Simulation summary

Q: What does DFT (LDA) give for Ga3BAs4 (P-43m)?
A: The energy of mixing from GaAs and BAs in the F-43m structure is 112.9 meV/atom.